First-principles data

compound  lab value  theory  remark  result
ReSi on Si(111), with segregated N  -  r2SCAN with HSE06 band edges  this method failed its lab check  n-type Schottky barrier 0.32 eV; p-type Schottky barrier 0.80 eV
1L-MoS2/W(100) interface  -  r2SCAN+rVV10 with HSE06 band edges  the sheet didn't stay whole; this method failed a lab check: a barrier's change between two contacts, against spectra  n-type Schottky barrier 0.781 eV; p-type Schottky barrier 1.296 eV
Ta2Se3(10-1)/AlN(11-20)  -  r2SCAN+rVV10 with HSE06 band edges  this method failed a lab check: a barrier's change between two metals on one substrate  n-type Schottky barrier 3.55 eV; p-type Schottky barrier 2.09 eV
monolayer h-BN on Mo(100)  -  r2SCAN+rVV10 with HSE06 band edges  -  n-type Schottky barrier 1.875 eV; p-type Schottky barrier 3.746 eV
interface between La and c-BN(110)  -  r2SCAN with HSE06 band edges  this method failed its lab check  n-type Schottky barrier 2.72 eV; p-type Schottky barrier 3.06 eV
Tl(0001)/LiGaO2(010) (β-NaFeO2 structure) stack  -  r2SCAN+rVV10 with HSE06 band edges  -  n-type Schottky barrier 1.55 eV
a-Al0.9In0.1O1.5/GaN heterojunction  -  r2SCAN with hybrid band edges  a learned potential made the glass; this method failed a lab check: barrier for electrons  CBO (Al0.9In0.1O1.5 − GaN) 1.35 eV
a-Hf2La2O7/Si heterojunction  the interface of Si with La2Hf2O7: conduction band offset 2.1 eV (in size, film, internal photoemission), valence band offset 2.4 eV (Si's edge is the higher, film, internal photoemission)  r2SCAN with hybrid band edges  a learned potential made the glass; this method failed its lab check  CBO (Hf2La2O7 − Si) 1.692 eV; VBO (Si − Hf2La2O7) 2.958 eV